First-principles data

Li2AuCl3 [P2/c] | DD-r²SCANH with spin-orbit coupling | calculated bandgap 4.74 eV
anti-NiAs-type NbN, +2.4% biaxial strain in (0001), no Poisson relaxation | revPBE | mean density of states in a window of roughly ±0.2 eV centred on E_F 0.227 states/eV per atom | average band velocity magnitude at E_F 4.642 10⁵ m/s
LiPbSCl [P4/mmm] | DFT-r2SCAN | atomic volume 24.2 A^3/atom
BaMgSi [Pnma] | r²SCAN+rVV10 | ΔE_f -0.44 eV per atom